Calculations on LiNa2 [I4/mcm] with optB88-vdW yield a unit cell volume of 376.8 Å³ and a number of atoms in the cell of 12.

With r²SCAN+rVV10, we obtain for UTl2LiSe4 [P2/m] a unit cell volume (8 atoms) of 216.2 Å³ and a volume per atom of 27.03 Å³.

With SevenNet-0 (machine-learned potential), we obtain for SnRuIrTi [I-4m2] (remark: doubtful: it relaxed to a cell whose proportions differ from the given one's by over 8%) a unit cell volume of 127.6 Å³ and a number of formula units Z of 2.

With DFT (PBE), we obtain for Ni3Pd3CoMn [P-4m2] a unit cell volume of 104.6 Å³ and a number of atoms in the cell of 8.

Calculations on Ag2Sb2MnSe6 [C2/m] with DFT (r2SCAN) yield a unit cell volume of 525.9 Å³ and a number of atoms in the cell of 22.

With DFT (PBEsol), we obtain for Ru2USi2 [I4/mmm] (remark: not the ground state) a unit cell volume (10 atoms) of 158.2 Å³.

Calculations on CaCu5-type Ni5Y with DFT (r2SCAN) yield a unit cell volume (Z = 1) of 79.50 Å³.

With Buckingham (force field), we obtain for columbite TiO2 a unit cell volume of 120.0 Å³ and a number of formula units Z of 4.

With r²SCAN+rVV10, we obtain for hexagonal ZrBaSe3 a unit cell volume of 283.7 Å³ and a number of atoms in the cell of 10.

With optB86b-vdW, we obtain for alpha-TaBiO4 a unit cell volume (24 atoms) of 334.1 Å³ and a volume per atom of 13.92 Å³.

With PET-MAD-S 1.6 (machine-learned potential), we obtain for Cu9Au2Pt [P-3m1] a unit cell volume of 154.5 Å³ and a number of atoms in the cell of 12.

Calculations on YAlO3 [P3m1] with DFT (PBE) yield a unit cell volume (Z = 1) of 63.01 Å³ and a volume per atom of 12.60 Å³.

Calculations on B2PAs [P-4m2] with hybrid DFT (HSE06) yield a unit cell volume (4 atoms) of 50.15 Å³.

Calculations on HfMnAuRh [F-43m] with PET-OMat-S (machine-learned potential) yield a unit cell volume (16 atoms) of 272.4 Å³ and a volume per atom of 17.02 Å³.

Calculations on Li2TiO3 [Immm] with hybrid DFT (HSE06) yield a unit cell volume of 102.1 Å³ and a number of atoms in the cell of 12.

With hybrid DFT (HSE06), we obtain for A15 Ta3Si [Pm-3n] a unit cell volume (Z = 2) of 132.9 Å³ and a volume per atom of 16.62 Å³.

With DFT (r2SCAN), we obtain for YGdO2 [P63/mmc] a unit cell volume (Z = 2) of 146.6 Å³.

Calculations on Fe2YGe2 [I4/mmm] with DFT (PBEsol) (remark: doubtful: it relaxed to a cell whose proportions differ from the given one's by over 8%) yield a unit cell volume (10 atoms) of 154.5 Å³.

With Stillinger-Weber (force field), we obtain for Hg2STe [I-42d] a unit cell volume of 464.9 Å³ and a number of formula units Z of 4.

Calculations on In3Sc2YN6 [C2/m] with DFT (PBEsol) yield a unit cell volume (Z = 2) of 297.9 Å³.

Calculations on SrNi2As2O8 [R-3] with PBE+U yield a unit cell volume (hexagonal axes, Z = 3) of 493.0 Å³.

Calculations on Pd12Mn3Nb [P4/mmm] with DFT (r2SCAN) yield a unit cell volume of 241.0 Å³ and a number of atoms in the cell of 16.

With DFT (r2SCAN), we obtain for Al2Co4TiSc [P4/mmm] a unit cell volume (8 atoms) of 100.6 Å³ and a volume per atom of 12.58 Å³.

With r²SCAN+rVV10, we obtain for wurtzite-stannite ZnCu2SiS4 a unit cell volume of 283.4 Å³ and a number of atoms in the cell of 16.

With DFT (r2SCAN), we obtain for Ru2LaSi2 [I4/mmm] a unit cell volume of 178.9 Å³, a number of formula units Z of 2 and a volume per atom of 17.89 Å³.

With DFT (LDA), we obtain for HgBaSi [P63/mmc] a unit cell volume of 163.2 Å³, a number of formula units Z of 2 and a volume per atom of 27.19 Å³.

Calculations on Co6TiGe6 [P6/mmm] with PET-OMat-S (machine-learned potential) yield a unit cell volume of 168.7 Å³ and a number of formula units Z of 1.

Calculations on rutile GeO2 with DFT (LDA) yield a unit cell volume of 55.20 Å³ and a number of atoms in the cell of 6.

With DFT (PBEsol), we obtain for SnPdCuAg [Pmmm] a unit cell volume (Z = 1) of 63.43 Å³.

With DFT (r2SCAN), we obtain for Np3HgK2O12 [C2/m] a unit cell volume of 641.2 Å³ and a number of formula units Z of 2.

Calculations on alpha-MgCl2 with DFT (r2SCAN) yield a unit cell volume (hexagonal axes, Z = 3) of 209.8 Å³ and a volume per atom of 23.31 Å³.

With DFT (PBE), we obtain for γ-TiAl [P4/mmm] a unit cell volume (Z = 1) of 32.44 Å³ and a volume per atom of 16.22 Å³.